Calculated properties

Q: What does r2SCAN give for AgCs2I in Fm-3m?
A: The volumetric mass density is 4.41 g/cm³, the decomposition energy ΔE_d (compound minus competing phases) is 75 meV per atom and the atomisation energy per atom is 2.19 eV atom⁻¹.

Task: estimate the r²SCAN+rVV10 result for Bi2Sr5Se2S6 in P-3m1.
Answer: volumetric mass density 4.85 g/cm³, decomposition energy ΔE_d (compound minus competing phases) 15 meV per atom and atomisation energy per atom 4.37 eV atom⁻¹

Task: estimate the r2SCAN result for LaCa6Sr2 in P-6m2.
Answer: volumetric mass density 2.24 g/cm³

Task: estimate the r2SCAN result for InSb2Se4I in C2/m.
Answer: volumetric mass density 5.69 g/cm³, decomposition energy ΔE_d (compound minus competing phases) 27 meV per atom and atomisation energy per atom 2.77 eV atom⁻¹

Q: What does r2SCAN give for Pt3Hf5 in P-4m2?
A: The volumetric mass density is 16.61 g/cm³, the mean NN distance is 2.695 Å, the a-axis length is 5.293 Å, the cell length c is 5.273 Å and the d_avg (Hf site to first-shell neighbours) is 2.715 Å.

Task: estimate the r²SCAN+rVV10 result for AlLa3Te6 in Cmc21.
Answer: volumetric mass density 5.61 g/cm³, decomposition energy ΔE_d (compound minus competing phases) 30 meV per atom and atomisation energy per atom 4.66 eV atom⁻¹

Q: What does r²SCAN+rVV10 give for Sc4S3 in R-3m?
A: The volumetric mass density is 3.470 g/cm³, the mean NN distance is 2.567 Å, the a-axis length is 3.606 Å, the cell length c is 35.18 Å and the mean S-site bond distance (CN = 6) is 2.580 Å.

Task: estimate the rVV10 result for GeSbS3 in R3m.
Answer: volumetric mass density 4.246 g/cm³, mean NN distance 2.653 Å, a-axis length 3.821 Å, cell length c 26.97 Å and d_avg (S site to first-shell neighbours) 2.733 Å

Task: estimate the r²SCAN+rVV10 result for KMn4As3 in P4/mmm.
Answer: volumetric mass density 4.18 g/cm³ and atomisation energy per atom 3.29 eV atom⁻¹

Q: What does HSE06 give for zirconium digermanide in P6222?
A: The volumetric mass density is 7.30 g/cm³ and the decomposition energy ΔE_d (compound minus competing phases) is 104 meV per atom.

Task: estimate the r2SCAN result for Cr3VTa2 in P63/mmc.
Answer: volumetric mass density 11.24 g/cm³, atomisation energy per atom 5.18 eV atom⁻¹ and density of states at the Fermi energy 0.577 per eV per atom

Q: What does r2SCAN give for Ir3YP in I4mm?
A: The volumetric mass density is 13.94 g/cm³, the decomposition energy ΔE_d (compound minus competing phases) is -5 meV per atom and the density of states at the Fermi energy is 0.51 per eV per atom.